Computed values

Ga3CoSr (space group P63/mmc, No. 194) by r²SCAN → net moment 0.06 μB/formula unit
Al4Li8As (space group R-3m, No. 166) by PBE → net moment 0.00 μB/formula unit
Al2Cu3Ti (space group P63/mmc, No. 194) by r²SCAN → magnetic moment 0.00 μB/formula unit
KAs4O6N3 (space group P6/mmm, No. 191) by r2SCAN+rVV10 → net moment 0.00 μB/formula unit
Fe5W3 (space group R32) by r2SCAN+rVV10 (remark: another spin order may be lower) → magnetic moment per formula unit 9.81 μB
cubic Ag2O (space group Pn-3m) by PBE → magnetic moment 0.00 μB/formula unit
SnCd2Se4 (space group I-4, No. 82) by r2SCAN+rVV10 → magnetic moment 0.00 μB per formula unit
B13C4N13 (space group Cc, No. 9) by r2SCAN+rVV10 → magnetic moment 0.00 μB/formula unit
SrSiO3 (space group P-1, No. 2) by r²SCAN → net magnetic moment 0.00 μB per formula unit
ZnCl2 (space group P42/mnm, No. 136) by r2SCAN+rVV10 → net magnetic moment 0.00 μB per formula unit
GaNaS2 (space group I4/mcm, No. 140) by r²SCAN → net moment per formula unit 0.00 μB
SrH4P2O4 (space group C2/c, No. 15) by r2SCAN+rVV10 → net magnetic moment 0.00 μB per formula unit
NiMnO2 (space group Cmmm, No. 65) by LDA (remark: another spin order may be lower) → total magnetic moment per formula unit 4.28 μB
SnVSe2Te2 (space group P2/m, No. 10) by PBEsol+SOC (remark: not the ground state) → magnetic moment 0.86 μB/formula unit
LaY15Sc4 (space group P4/mmm) by r²SCAN → total magnetic moment 0.00 μB/formula unit
CuPbOBr (space group P21/m, No. 11) by rev-vdW-DF2 → M_tot per f.u. 0.00 μB